{"compound": "B12 F12 K2 (011) surface", "space_group": "C2/c", "system": "F (out of B₂F) termination above half a layer of F, F (out of 3 F), B, B, BF, F, 2 F (out of 3 F), half a layer of F, 2 B (out of B₂F) and BF", "method": "r²SCAN", "energy of occupied surface states above the valence band maximum [eV]": 0.67, "mean in-plane tensile surface stress [N/m]": 0.1}
{"compound": "Au4 Cu1 Ga2 Y1", "space_group": "R3̄m", "method": "r²SCAN", "unscreened Drude plasma frequency ħω_p [eV]": 5.97, "smallest eigenvalue of the unscreened plasma frequency tensor [eV]": 4.09, "lowest plasmon energy ħω_pl [eV]": 12.42, "localised surface plasmon Q factor (−ε_1/ε_2) for 633 nm light": 1.2, "percentage of solar radiation absorbed by an opaque slab [%]": 29, "visible transmittance T_vis at a film thickness of 10 nm [%]": 33}
{"compound": "Sb2 Se2 Te1", "space_group": "R3̄m", "method": "rVV10", "remark": "without LO-TO splitting", "highest phonon wavenumber at q = 0 (without LO–TO splitting) [cm-1]": 178}
{"compound": "Cu3 Ti2", "space_group": "P4/nmm", "system": "+3.38% shear strain between [100] and [001]", "method": "r²SCAN", "mean nearest-neighbour distance [Å]": 2.540, "smallest first-neighbour distance of copper [Å]": 2.500, "longest Cu–X distance (X = first-shell neighbor) [Å]": 3.118}
{"compound": "Ni1 O6 Ta2", "space_group": "Pbcn", "method": "r2SCAN+U", "formation enthalpy [eV atom⁻¹]": -2.8}
{"compound": "Ag1 Ga1 Ni4", "space_group": "Cmmm", "method": "HSE", "formation enthalpy [eV atom⁻¹]": 0.1}
{"compound": "Cr1 O5 P1", "space_group": "P4/n", "method": "HSE", "theoretical band-gap energy [eV]": 3.4}
{"compound": "C₁₆H₄₈Si₈", "space_group": "P1̄", "method": "r2SCAN+rVV10 shifted to the HSE06 gap", "lowest photon energy with direct absorption coefficient α_dir ≥ 1 μm⁻¹ [eV]": 4.97, "theoretical optical absorption onset relative to E_g [eV]": 0.54, "lowest photon energy with direct absorption coefficient α_dir ≥ 10 μm⁻¹ [eV]": 5.22, "direct contribution to the absorption coefficient at 589 nm [per μm]": 0.00, "ideal solar conversion efficiency of a 0.5 micron thick PV cell without phonon-assisted absorption [%]": 0.0}
{"compound": "Ca5Ag6In", "space_group": "Immm", "method": "r²SCAN", "colour parameter L*": 87, "CIE a*": 0.00, "CIELAB b*": 5, "colour coordinate C* (CIELAB)": 5}
{"compound": "GaAl3N4", "space_group": "Cm", "system": "Ho on Ga's site, in the growth that favours it most", "method": "r2SCAN with HSE06 band edges", "E_form (E_F at midgap) [eV]": 2.01}
{"compound": "Bi1 Cu1 O1 Se1", "space_group": "P4/nmm", "system": "vacant selenium site (Va_Se), in the growth that favours it most", "method": "r2SCAN with HSE06 band edges", "remark": "further charges may be stable", "formation energy at the VBM for charge state +2 [eV]": 0.58, "formation energy at the VBM for charge state 0 [eV]": 2.07}
{"compound": "Cd1 In2 S4", "space_group": "R3̄m", "system": "on the lattice of CdBi2S4", "method": "rev-vdW-DF2", "theoretical lowest direct bandgap [eV]": 0.772, "experiment": "unstrained Cd1 In2 S4 (Fd-3m): smallest direct gap 2.5 eV (300 K, reflectivity)"}